First-principles data

- tetragonal VPd₅Zn [P4/mmm, #123]: PBEsol elastic constant C33 195.5 GPa, elastic constant C44 101.3 GPa, ν_VRH 0.315, polycrystalline P-wave velocity 5.090 km s⁻¹, aggregate shear-wave velocity VS 2.643 km s⁻¹, Debye temperature from elastic constants 358.3 K
- cubic ordered In₀.₇₅Al₀.₂₅Sb(100) slab [P4̄3m, #215], top layer half a layer of In, then 2 Sb: r²SCAN+rVV10 direction-averaged surface stress (tensile positive) 0.5 N/m
- rock-salt holmium bismuthide: r²SCAN+rVV10 absorptive part of the interband relative permittivity at 3 eV 13, absorptive part of the interband relative permittivity at 5 eV 9.9
- PtCoO2 [R-3m], Cl substituting for O, 1 in 14: HSE06 (remark: doubtful: it includes the strain energy of another functional's geometry) substitution energy 4.38 eV
- Cs2Ca3Br8 [C2/m]: r²SCAN+rVV10 shifted to the HSE06 gap optical absorption edge at 1 μm⁻¹ (direct transitions only) 5.81 eV, calculated offset of the absorption onset above the band gap 0.13 eV, optical absorption edge at 10 μm⁻¹ (direct transitions only) 6.49 eV, direct-transition absorption coefficient α(589 nm) 0.00 per μm, ideal solar conversion efficiency of a 0.5 micron thick PV cell without phonon-assisted absorption 0.0 %
- tetragonal Ca₄GeP₄ [P4₂/nmc, #137], Pᵢ center: r²SCAN with HSE06 band edges trap level Et − Ev (0/+) 0.78 eV, trap depth Ec − Et (0/+) 0.03 eV
- tetragonal Ti₁₀GaSb₅ [I422, #97]: r²SCAN free-carrier plasma frequency 2.10 eV, RMS Fermi velocity 1.90 ×10⁵ m/s, interconnect figure of merit ρλ 23.0 ×10⁻¹⁶ Ω m², minimum plasma frequency 1.70 eV, maximum Drude plasma frequency 2.74 eV, ρ0λ along the best axis 15.0 ×10⁻¹⁶ Ω m²
- monoclinic Zn₂Ta₂O₇ [C2/m, #12]: r²SCAN bandgap pressure coefficient αP -4.6 meV/GPa, calculated band gap volume deformation potential 0.52 eV, calculated direct-gap volume deformation potential aV 0.18 eV, modulus of hydrostatic compression 114 GPa
- monoclinic Cu₂HgSiTe₃S [Cm, #8], P(Si) center, defect formation energy minimized over growth conditions: r²SCAN+rVV10 with HSE06 band edges E_form at the VBM (q = +1) 1.02 eV, E_form at the VBM (q = 0) 1.72 eV, E_form at the VBM (q = -1) 2.53 eV, E_form at the VBM (q = -2) 4.03 eV
- tetragonal Zr₃ZnIn₂(100) slab [P4/mmm, #123], top layer half a layer of ZnIn₂, then 3 Zr: r²SCAN surface energy 1.65 J m⁻²
- orthorhombic La₃Zn₈Al₃ [Immm, #71]: r²SCAN 44 component of the elastic stiffness tensor in Voigt notation 49.4 GPa, 55 component of the elastic stiffness tensor in Voigt notation 38.4 GPa, 66 component of the elastic stiffness tensor in Voigt notation 56.7 GPa
- tetragonal Sc₂IrAuC [P4/mmm, #123]: r²SCAN ε′(633 nm) 0.06, ε2 at 633 nm 14
- cubic Cs₂ScRuO₆ [Fm3̄m, #225]: PBEsol (remark: without LO-TO splitting) highest optical phonon frequency at Γ 703 cm^-1
- orthorhombic NaZnCl₃ [Cmc2₁, #36]: PET-MAD-S 1.6+D3(BJ) (machine-learned potential) lowest zone-center optical phonon frequency (negative if imaginary) 28.33 cm^-1
- tetragonal SrPt₂GeSi [P4/nmm, #129]: WC (remark: doubtful: it includes the strain energy of another functional's geometry) enthalpy of formation -0.90 eV atom⁻¹
- hexagonal YbMg₂Cu₉ [P6₃/mmc, #194]: r²SCAN (remark: metallic, and in good metals electrons carry most of the heat) ratio of bulk to shear moduli (K/G) 2.22, longitudinal speed of sound 4.74 km s⁻¹, vt 2.51 km s⁻¹, average sound velocity 2.81 km s⁻¹, Debye temperature θD 345 K, κ_min 0.93 W/m·K